With r2SCAN, we obtain for Sc3Sn (Pm-3m) (remark: metallic, and in good metals electrons carry most of the heat) a bulk-to-shear modulus ratio of 1.52, a speed of sound (longitudinal) of 5.35 km/s, a speed of sound (transverse waves) of 3.16 km/s, a mean sound speed of 3.50 km/s, a Debye characteristic temperature of 367 K and a minimum lattice contribution to the thermal conductivity of 0.80 W/m-K. With r2SCAN, we obtain for NbVAl6 (P4/mmm) a N_4d(EF) of Nb in states/(eV·Nb atom) of 0.44, a N_3d(EF) of V in states/(eV·V atom) of 0.61 and a N_3p(EF) of Al in states/(eV·Al atom) of 0.019. With r2SCAN, we obtain for PbLuCuSe2S (Cmcm) a Cu–S nearest-neighbor distance of 2.37 Å, a Cu–Se nearest-neighbor distance of 2.45 Å, a Lu–S nearest-neighbor distance of 2.69 Å and a Pb–S nearest-neighbor distance of 3.05 Å. With PBEsol, we obtain for Y on the Hf site (YHf) (site 4 of 4) in Hf7C3 (R-3m) (1/28 substitution) a near-Fermi-level density of states (DOS, window half-width ≈ 0.4 eV) of 0.597 states/eV per atom. Calculations on HgUCl5 (Imma) with r2SCAN+rVV10 yield a hull distance of 193 meV/atom, an atomisation energy per atom of 3.50 eV/atom, a calculated density of 4.21 g/cm^3 and a DFT+SOC formation energy of -1.597 eV/atom. Calculations on LaH2At (Pmmn) with r2SCAN yield a 5d-projected electron count per La site in the occupied bands of 1.9, a lanthanum 5d band centre (filled states only, valence band top at zero) of -2.12 eV, a 4f-projected electron count per La site in the occupied bands of 0.2, a lanthanum 4f band centre (filled states only, valence band top at zero) of -1.02 eV, a 1s-projected electron count per H site in the occupied bands of 1.2 and a hydrogen 1s band centre (filled states only, valence band top at zero) of -2.01 eV. With r2SCAN, we obtain for WNi (P4/nmm) a magnetic moment of 0.00 μ_B/atom. Calculations on ZrTiTe (Pnma) with r2SCAN yield a K0 of 125 GPa.